First-principles data

| Formula | Space group | System | Method | Result |
|---|---|---|---|---|
| NbVIr2 | #123 | - | r²SCAN | quadrupole coupling size (V) 2.28 MHz; highest NQR line (V) 0.472 MHz |
| Mg2Cd2TeSe3 | #5 | temperature: 300 K | r²SCAN+rVV10 | cubic forces at classical thermal displacements percent of harmonic 23; four phonon percent of heat carrying phonons scattering 18; tunnelling percent of conductivity 2 |